Task: estimate the r2SCAN+rVV10 with HSE06 band edges result for Rh(111) bonded to diamond-type C(110).
Answer: n-type Schottky barrier 4.09 eV

Q: What does HSE06 give for TaIrSi (Pnma) (no spin)?
A: The calculated E_g is 0.00 eV.

Task: estimate the r2SCAN result for Rh4IrZn5 (P4/mmm).
Answer: optical reflectivity R at 450 nm 49 %, optical reflectivity R at 550 nm 44 %, optical reflectivity R at 633 nm 44 % and optical reflectivity R at 650 nm 47 %

Q: What does r2SCAN+rVV10 give for SrSnAs2 (I4/mcm)?
A: The enthalpy of formation is -0.75 eV/atom.

Q: What does PET-OMat-S (machine-learned potential) give for Pt substituting for Pd (site 2 of 4) in Pd9Ni2Te (P4/mmm) (1 in 18)?
A: The energy of substitution is -0.20 eV.

Q: What does r2SCAN give for Pd8Ge2As (C2/m)?
A: The enthalpy of formation is -0.43 eV/atom.

Q: What does HSE06 give for Ca2Bi2O2Se3 (C2/m)?
A: The high-frequency relative permittivity is 9.16, the refractive index (RI) is 3.03, the birefringence is 1.133, the below-bandgap Fresnel reflectance is 0.253 and the electronic polarizability is 36.3 Å³ per formula unit.

Task: estimate the r2SCAN+rVV10 result for TaCl4 (C2/m) (calculated at 600 K).
Answer: phonon thermal conductivity (κ_ph) 1.5 W/mK, phonon thermal conductivity of the isotopically pure crystal 1.5 W/mK, lattice thermal conductivity at a crystallite size of 100 nm 1.3 W/mK, lattice component of thermal diffusivity 0.88 mm²/s, ρc_v 1.67 MJ/(m³ K) and specific-heat-weighted anharmonic phonon linewidth in percent of frequency 4.9

Q: What does r2SCAN give for the Mössbauer hyperfine parameters of 119Sn in Fe2HfSnO6 (P1)?
A: The isomeric shift of Sn referred to CaSnO3 or SnO2 is 0.18 mm/s, the Sn quadrupole splitting is -0.32 mm/s, the electric field gradient V_zz at Sn is 3.51 ×10²¹ V/m² and the Sn quadrupolar asymmetry parameter η_Q is 0.75.

Q: What does r2SCAN give for amorphous Si1O1.22N0.52 on monolayer MoSe2 (remark: a learned potential made the glass; this method failed its lab check)?
A: The mass density of the insulator is 2.412 g/cc and the insulator's high-frequency relative permittivity ε_∞ is 2.592.

Task: estimate the r2SCAN+D4 result for YCI (C2/m).
Answer: interlayer sliding barrier 0.71 meV Å⁻² and barrier height for layer gliding (at the higher-barrier gap where there are two) 0.71 meV Å⁻²

Task: estimate the r2SCAN with spin–orbit coupling result for valence-band holes in elpasolite Cs2NaYF6 (remark: The holes are so heavy that they may hop rather than move in bands, which the calculation assumes).
Answer: absolute Seebeck coefficient S(T = 900 K) at doping level N = 1e+18 cm⁻³ 954 μV/K, absolute Seebeck coefficient S(T = 900 K) at doping level N = 1e+19 cm⁻³ 755 μV/K, absolute Seebeck coefficient S(T = 900 K) at doping level N = 1e+20 cm⁻³ 557 μV/K and absolute Seebeck coefficient S(T = 900 K) at doping level N = 1e+21 cm⁻³ 358 μV/K